Simulation summary

compound  symmetry  case  theory  remark  result  experimental value
Ir3RuLa2P4  P-4m2  -  r2SCAN  -  optical absorption per unit volume of a small spherical particle in water between 400 and 700 nm 13 μm²/μm³; optical absorption per unit volume of a small spherical particle in water between 700 and 1350 nm 6.7 μm²/μm³  -
TaSn3S5Se3  Pm  -  r2SCAN+rVV10  -  mean interatomic distance between selenium and its 3 nearest neighbouring atoms 2.680 angstrom  -
defect chalcopyrite HgAl2Se4  I-4  -  r2SCAN  -  bulk modulus K 38 GPa  bulk modulus 66 GPa (defect chalcopyrite)
AlPd2Zr3  P4/mmm  (110) face, film 8.5 angstroms in thickness  optB88-vdW  -  density of states N(E) averaged over approximately EF ± 0.2 eV 1.190 states/eV per atom  -
Pd8Ge2P  C2/m  -  r2SCAN  -  4d-projected local density of states at the Fermi level per eV per palladium atom 0.23; 4s-projected local density of states at the Fermi level per eV per germanium atom 0.063; 4p-projected local density of states at the Fermi level per eV per germanium atom 0.36; 3p-projected local density of states at the Fermi level per eV per phosphorus atom 0.30  -
Cu2Si  P4/nmm  on the lattice of Ni2Si  r2SCAN  -  density of states N(E) averaged over approximately EF ± 0.2 eV 0.265 states/eV per atom; direction-averaged Drude plasma frequency 9.103 eV; Drude ħω_p (ab-plane component) 9.891 eV; intraband plasma frequency ωp (E ∥ c) 7.278 eV; ⟨ρλ⟩ (orientational average) 6.877 10⁻¹⁶ Ω m²; ρ0λ within the basal plane 5.879 10⁻¹⁶ Ω m²  -
ULMOF-2 (dilithium biphenyldicarboxylate)  -  -  r2SCAN+rVV10  -  second-order elastic constant C44 10.1 GPa; second-order elastic constant C55 14.4 GPa; second-order elastic constant C66 8.4 GPa; second-order elastic constant C15 -38.2 GPa; second-order elastic constant C25 -3.8 GPa; second-order elastic constant C35 -6.0 GPa  -
LaCaNS  R3m  conduction electrons  HSE06 with spin–orbit coupling  -  peak thermoelectric power factor per relaxation time at 300 K 14 ×10¹⁰ W/(m K² s); peak thermoelectric power factor per relaxation time at 600 K 39 ×10¹⁰ W/(m K² s); peak thermoelectric power factor per relaxation time at 900 K 67 ×10¹⁰ W/(m K² s)  -
β-gallium oxide  -  interstitial tantalum diffusion, q=+3  r2SCAN  In r2SCAN a form with the displaced host atom further from the guest, or the host further rearranged, lies up to 0.5 eV below the lowest compact form  energy barrier for migration along [0 0 1] 1.30 eV; diffusion barrier in the (1 0 0) plane (upper limit) 2.01 eV  -
InAuS2  P63/mmc  for T = 600 K  r2SCAN  -  median mean free path Λ of thermal energy carriers 29 nm; median vg (heat carriers) 2.1 km s⁻¹; thermal-conductivity-weighted median phonon lifetime 14 ps  -
ZnZr6Mg  Pm-3  -  r2SCAN  -  real part ε1 of the complex permittivity for 633 nm light -11; imaginary permittivity ε″ at 633 nm 20  -
IrInF6  C2/m  -  r2SCAN+rVV10  -  centroid of the In-projected phonon DOS 174 1/cm; centroid of the Ir-projected phonon DOS 183 1/cm; centroid of the F-projected phonon DOS 329 1/cm  -
Al4GaAg  P21/m  -  r2SCAN  -  second-order elastic constant C11 136 GPa; second-order elastic constant C12 63.8 GPa; second-order elastic constant C13 73.9 GPa; second-order elastic constant C22 133 GPa; second-order elastic constant C23 68.1 GPa; second-order elastic constant C33 124 GPa  -
Cu2RhMg6  P-3m1  -  r2SCAN  -  ⟨V_Bader⟩(Mg) 7.9 Å3; ⟨V_Bader⟩(Rh) 33.1 Å3; ⟨V_Bader⟩(Cu) 36.5 Å3  -
Co3Ti2Ge2  R3m  -  r2SCAN  -  ρλ figure of merit along the worst transport axis 30.5 ×10⁻¹⁶ Ω m²; transport spin polarization 100 %  -
C7H5N3S2  P21/c  -  r2SCAN+rVV10  -  hole eff. mass (b direction) 3.2 m_0; m* of holes at 17° from the c-axis 9.6 m_0; hole effective mass at 17° from the normal to the bc plane 23 m_0  -
Cu2Pt2Ta  C2/m  -  r2SCAN  -  ρλ figure of merit along the worst transport axis 49.5 ×10⁻¹⁶ Ω m²  -
CdCu2GeSe2S2  C2  conduction electrons  HSE06 with spin–orbit coupling  -  thermoelectric power at 300 K and a carrier density of 1e+18 cm⁻³ -250 μV/K; thermoelectric power at 300 K and a carrier density of 1e+19 cm⁻³ -89 μV/K; thermoelectric power at 300 K and a carrier density of 1e+20 cm⁻³ -27 μV/K  -
SrCu2O2  I41/amd  F on O's site  r2SCAN with HSE06 band edges  -  N_unpaired (q = +1) 0.00; N_unpaired (q = 0) 1; N_unpaired (q = -1) 0.00  -
Rh2Mg2Ge  P4/mbm  -  r2SCAN  -  cell volume per atom 16.5 A^3/atom  -
Mg5B3O9F  Pnma  F(i)  r2SCAN with HSE06 band edges  -  ZPL (e⁻ capture at q = 0) 5.26 eV; Franck-Condon shift dFC for capture of an electron by a center of charge 0 2.02 eV; Eem (radiative e⁻ capture, initial charge 0) 3.24 eV; photoluminescence linewidth at 300 K for recombination of a conduction-band electron with the defect in charge state 0 1.05 eV  -
Cu2TlRb3F9  P-3m1  -  r2SCAN  -  distance between the nearest copper and fluorine atoms 2.00 angstrom; distance between the nearest thallium and fluorine atoms 2.34 angstrom; distance between the nearest rubidium and fluorine atoms 2.96 angstrom  -
amorphous hafnium aluminum titanium oxide (Hf0.71Al0.22Ti0.07O1.89)  -  -  r2SCAN+rVV10  a learned potential made the glass  density 7.96 g/cm^3  -
In3Ga2As2Sb3  R3m  -  HISS  -  calculated E_gap 0.24 eV  -